At the PBEsol level, monoclinic Ge5SiZr6 [C2, monoclinic] shows a unit cell volume (24 atoms) of 435.0 Å³ and a volume per atom of 18.12 Å³.
According to rigid-ion Morse (force field), B4 MgO has a conventional cell volume of 48.24 Å³ and a number of atoms in the cell of 4.
According to r²SCAN, tetragonal LaMg6Ti [P4/mmm, tetragonal] (remark: not the ground state) has a unit cell volume of 190.2 Å³ and a number of formula units Z of 1.
At the r²SCAN level, tetragonal RhSn3Y [I4mm, tetragonal] shows a unit cell volume (10 atoms) of 243.3 Å³.
At the HSE06 level, Zn3WN4 [Pnma] shows a unit cell volume (Z = 4) of 406.4 Å³.
According to SevenNet-l3i5 (machine-learned potential), MgNi4As2 [P42/mnm] has a volume of the conventional unit cell of 190.0 Å³, a number of formula units Z of 2 and a volume per atom of 13.57 Å³.
According to r²SCAN, triclinic Ba24O36Sr11Ti [P1, triclinic] has a conventional cell volume (72 atoms) of 1423 Å³.
According to r²SCAN, tetragonal Sb4Y5Zn [I4/m, tetragonal] has a conventional cell volume of 585.4 Å³, a number of atoms in the cell of 20 and a volume per atom of 29.27 Å³.
According to r2SCAN+rVV10, CsPO3 [P21/c] has a unit-cell volume (Z = 4) of 361.2 Å³.
At the WC level, tetragonal AlCr2 [I4/mcm, tetragonal] shows a unit cell volume (Z = 4) of 155.3 Å³.
According to revTPSS, cubic AgCl6Cs2Y [Fm-3m, cubic] has a unit-cell volume (40 atoms) of 1242 Å³.
According to r2SCAN+rVV10, triclinic C13H13NO6 [P-1, triclinic] has a volume of the conventional unit cell (Z = 2) of 607.9 Å³.
At the HSE06 level, monoclinic Br2HgI2Zr2 [C2/m, monoclinic] (remark: doubtful: it relaxed to a cell whose proportions differ from the given one's by over 8%) shows a conventional cell volume (Z = 2) of 513.6 Å³.
According to r2SCAN+rVV10, Cs2ReBrCl5 [I4mm] has a unit cell volume of 540.0 Å³ and a number of atoms in the cell of 18.
At the r²SCAN level, Mg3Zn2O5 [I4/mmm] shows a unit cell volume of 189.5 Å³ and a number of atoms in the cell of 20.
According to r2SCAN+D3(BJ), LuSb2O4Cl [P4/mmm] has a unit cell volume of 120.7 Å³ and a number of formula units Z of 1.
At the r²SCAN level, Eu2CdPb [Fm-3m] shows a unit cell volume of 495.0 Å³ and a number of atoms in the cell of 16.
According to PET-OMat-S (machine-learned potential), cubic CdCr4S8Zn [F-43m, cubic] has a cell volume V of 1055 Å³, a number of formula units Z of 4 and a volume per atom of 18.85 Å³.
At the r²SCAN level, orthorhombic In3Mg4Sn [Pmma, orthorhombic] shows a conventional cell volume (Z = 2) of 367.5 Å³.
According to r²SCAN, orthorhombic O3PdSr2 [Immm, orthorhombic] has a unit cell volume of 180.8 Å³, a number of atoms in the cell of 12 and a volume per atom of 15.07 Å³.
According to PBEsol, tetragonal Ag4Cu5 [I4/mmm, tetragonal] has a volume of the conventional unit cell (18 atoms) of 247.2 Å³.
According to r2SCAN+rVV10, monoclinic S5SnVY [P21/m, monoclinic] has a unit cell volume of 999.8 Å³, a number of atoms in the cell of 48 and a volume per atom of 20.83 Å³.
At the PBEsol level, rhombohedral F6SbTl [R-3, rhombohedral] shows a conventional cell volume (hexagonal axes, Z = 3) of 568.4 Å³ and a volume per atom of 23.68 Å³.
According to MACE-MPA-0 (machine-learned potential), BaLuCuCoO5 [P4mm] has a cell volume of 117.8 Å³ and a number of formula units Z of 1.